Computed values

Calculations on RuCo8 (I4/mmm, #139) with HSE06 hybrid DFT (remark: doubtful: the cell isn't fully relaxed) yield a cell volume of 220.2 Å³ and a number of atoms in the cell of 18.
Calculations on V2CrMn (P4/mmm) with PET-OMat-S (machine-learned potential) yield a cell volume of 48.39 Å³ and a number of formula units Z of 1.